Computed values

When orthorhombic NbVCo (space group Imma, orthorhombic) is calculated with r2SCAN meta-GGA, the energy above hull is 20 meV/atom, the cohesive energy is 5.39 eV/atom, the states at Fermi level is 0.96 per eV per atom, the unenhanced Sommerfeld coefficient is 6.78 mJ/(mol K²) and the density is 8.15 g/cm³.
When tetragonal Sc3HfCu2 (space group P4mm, tetragonal) is calculated with r2SCAN meta-GGA, the energy above hull is 87 meV/atom, the cohesive energy is 4.48 eV/atom, the states at Fermi level is 0.96 per eV per atom, the unenhanced Sommerfeld coefficient is 13.56 mJ/(mol K²), the density is 6.31 g/cm³ and the formation energy with spin-orbit coupling is -0.106 eV/atom.
We ran r2SCAN meta-GGA on tetragonal V2Pd9Ag (space group P4/mmm, tetragonal) and found that its energy above hull is 5 meV/atom, its cohesive energy is 4.31 eV/atom, its states at Fermi level is 0.95 per eV per atom, its unenhanced Sommerfeld coefficient is 26.9 mJ/(mol K²) and its density is 10.9 g/cm³.
When monoclinic Co3Pt2Cu (space group C2/m, monoclinic) ((001) plane strained biaxially by -0.75%) is calculated with PBEsol+DMFT, the electronic heat capacity coefficient γ is 120.48 mJ/(mol K²).